Computed values

Ba3Nb5O15 in P4/mbm, (101) surface / r²SCAN / E_surf 1.03 J/m2
monoclinic NbVC(010) surface in C2/m, No. 12, 4.5 Å thick film / PET-OMAD-S (machine-learned potential) / E_surf 3.06 J/m2